Compound; Symmetry; Case; Theory; Seebeck coefficient at 600 K (doping 1e+18 per cm³) [μV/K]; Seebeck coefficient at 600 K (doping 1e+19 per cm³) [μV/K]; Seebeck coefficient at 600 K (doping 1e+20 per cm³) [μV/K]
beta-Ca2SiO4; P21/c; electrons; HSE06 with spin–orbit coupling; -487; -292; -120